First-principles data

We ran rev-vdW-DF2 on Ti$_2$Al$_3$Pt$_3$ in R-3m (1 + 1 superlattice) and found that its computed band gap is 0.00 eV.

When an In-for-Mo substitution in 2H-MoS$_2$ is calculated with r2SCAN+rVV10 with HSE06 band edges (remark: further charges may be stable), the zero-phonon line for electron capture in charge state 0 is 1.04 eV, the reorganisation energy λ for electron capture by a centre of charge 0 is 0.04 eV, the luminescence band maximum for radiative capture of an electron by the defect with charge 0 is 1.00 eV and the PL band width W(300 K) for electron capture by the 0 state is 0.11 eV.

When AgAuF$_6$ in R-3 is calculated with DFT-r2SCAN, the bulk modulus B$_0$ is 8 GPa.

When the (3-1-21) surface of In$_6$WO$_{12}$ in R-3 is calculated with DFT-r2SCAN (remark: perhaps lowered by a distortion), the γ$_{surf}$ is 1.01 J/m².